Simulation summary

When the copper–silicon anti-site defect pair in melilite-type Sr$_2$CuSi$_2$O$_7$ (charge: 0) is calculated with r2SCAN meta-GGA, the energy to exchange two nearby atoms is 1.56 eV.
When Mo and Ru on each other's sites in MoRu7 (P-6m2) (charge: 0) is calculated with r2SCAN meta-GGA, the energy to exchange two nearby atoms is 0.15 eV.
We ran r2SCAN meta-GGA on Te and Y on each other's sites in Y2Cu(SO4)2(TeO3)2 (P-1) (charge: 0) and found that its energy to exchange two nearby atoms is 2.24 eV.
We ran r2SCAN+rVV10 on the sulfur–selenium anti-site defect pair in ordered GeSe$_{0.25}$S$_{0.75}$ (P$\bar{1}$, triclinic) (charge: 0) and found that its energy to exchange two nearby atoms is -0.02 eV.
When the germanium–manganese anti-site defect pair in hexagonal Mn$_3$Ge (P6$_3$/mmc, hexagonal) (charge: 0) is calculated with r2SCAN meta-GGA, the energy to exchange two nearby atoms is 1.20 eV.
We ran r2SCAN meta-GGA on Pd and Sn on each other's sites in Pd5SnP (P4/mmm) (charge: 0) and found that its energy to exchange two nearby atoms is 2.43 eV.
We ran r2SCAN+rVV10 on the sulfur–silicon anti-site defect pair in orthorhombic SiS$_2$ (Ibam, orthorhombic) (charge: 0) (remark: ends as another defect, in which an exchanged atom lies far from the site that it was given) and found that its energy to exchange two nearby atoms is 6.29 eV.
We ran r2SCAN meta-GGA on the copper–magnesium anti-site defect pair in MgCu$_2$ (P6$_3$/mmc, hexagonal) (charge: 0) and found that its energy to exchange two nearby atoms is 1.05 eV.
When Ru and Si on each other's sites in YRu2Si2 (I4/mmm) (charge: 0) is calculated with r2SCAN meta-GGA, the energy to exchange two nearby atoms is 3.66 eV.
When the tantalum–zirconium anti-site defect pair in Zr$_4$Ta$_2$C$_5$ (C2/m, monoclinic) (charge: 0) is calculated with r2SCAN meta-GGA, the energy to exchange two nearby atoms is 0.20 eV.
When the aluminum–nickel anti-site defect pair in NdNiAl$_4$ (Cmcm, orthorhombic) (charge: 0) is calculated with r2SCAN meta-GGA, the energy to exchange two nearby atoms is 1.74 eV.
We ran r2SCAN meta-GGA on the cobalt–tantalum anti-site defect pair in TaCoP (Pnma, orthorhombic) (charge: 0) and found that its energy to exchange two nearby atoms is 2.76 eV.